{"formula": "sodium copper chloride (Na₄CuCl₅)", "sg": "C2/m, no. 12", "xc": "derived from HSE06, and from the study of self-trapping (r²SCAN, with the carrier's self-interaction removed), with any spin-orbit correction", "computed bandgap with any SOC correction, minus the depth of the hole polaron level [eV]": 2.33}
{"formula": "Heusler Ru₂TiSi", "xc": "r²SCAN", "enthalpy of formation [eV/atom]": -0.97}